We ran r2SCAN on the 193Ir Mössbauer effect in Ga4IrLa2Rh3 (P-4m2) and found that its Ir Mössbauer isomer shift with respect to iridium metal is 0.23 mm/s.
We ran r2SCAN on the 193Ir Mössbauer effect in In4IrRhSr2 (Amm2) and found that its Ir Mössbauer isomer shift with respect to iridium metal is 0.21 mm/s.
We ran r2SCAN on the 193Ir Mössbauer effect in AsIrKO6 (P312) and found that its Ir Mössbauer isomer shift with respect to iridium metal is 0.78 mm/s.
We ran r²SCAN+rVV10 on the 193Ir Mössbauer effect in Cl6CoIrTl (C2) and found that its Ir Mössbauer isomer shift with respect to iridium metal is -1.94 mm/s.
We ran r2SCAN on the 193Ir Mössbauer effect in IrLi2O6Pa (R-3) and found that its Ir Mössbauer isomer shift with respect to iridium metal is -0.10 mm/s.
When the 193Ir Mössbauer spectrum of Sr2IrCuAl4 (Amm2) is calculated with r2SCAN, the Ir Mössbauer isomer shift with respect to iridium metal is 1.03 mm/s.
When the 193Ir Mössbauer effect in Ga4IrLa2Rh (Amm2) is calculated with r2SCAN, the Ir Mössbauer isomer shift with respect to iridium metal is 0.70 mm/s.
When the 193Ir Mössbauer spectrum of Ti4IrZn (C2/m) is calculated with r2SCAN, the Ir Mössbauer isomer shift with respect to iridium metal is 1.85 mm/s.